| Compound | Symmetry | Method | Result |
|---|---|---|---|
| Ga4PAsSb2 | Amm2 | r²SCAN | conventional cell volume 400.0 Å³; number of formula units Z 2 |
| cerium iron germanide CeFeGe3 | I4mm | HSE | conventional cell volume (10 atoms) 175.1 Å³ |
| cadmium mercury zinc telluride CdHgZnTe3 | P3m1 | Stillinger-Weber (force field) | conventional cell volume 191.1 Å³; number of atoms in the cell 6 |
| RbLiCaSe2 | I-4m2 | r²SCAN | conventional cell volume (Z = 2) 309.3 Å³; volume per atom 30.93 Å³ |
| SrCaNb2B8 | Immm | HSEsol | conventional cell volume 253.7 Å³; number of formula units Z 2 |
| MnFe2O4 (manganous ferrite) | F-43m | PET-OMat-S (machine-learned potential) | conventional cell volume (Z = 8) 653.7 Å³ |
| Nb2CoGa8 | P4/mmm | LDA | conventional cell volume 162.7 Å³; number of formula units Z 1 |
| gallium yttrium nitride GaY2N3 | Amm2 | PET-MAD-S 1.6 (machine-learned potential) | conventional cell volume (24 atoms) 366.6 Å³; volume per atom 15.28 Å³ |
| half-Heusler MnIrSn | - | revPBE+D3 | conventional cell volume (Z = 4) 223.9 Å³ |
| Zr2N2S | P-3m1 | r²SCAN+rVV10 | conventional cell volume (Z = 1) 72.45 Å³; volume per atom 14.49 Å³ |
| intermetallic Zr4RuRh | I422 | r²SCAN | conventional cell volume (Z = 2) 241.9 Å³ |
| WMoTe4 | P-6m2 | r²SCAN+rVV10 | conventional cell volume 154.8 Å³; number of formula units Z 1 |